NpNa₃Ge₂Se₆ in C2/m by r2SCAN+rVV10 => Np-projected spin moment magnitude from a calculation with spin-orbit coupling 2.82 μ_B
double perovskite TaYbBa₂O₆ by r2SCAN => Yb-projected spin moment magnitude from a calculation with spin-orbit coupling 0.86 μ_B, total spin moment (SOC included) 0.91 μB per formula unit
TaPuO₆ in C2/m by r2SCAN+U => Pu-projected spin moment magnitude from a calculation with spin-orbit coupling 1.12 μ_B
IrFeLaSi₂ in I-4m2 by r2SCAN => Fe-projected spin moment magnitude from a calculation with spin-orbit coupling 1.77 μ_B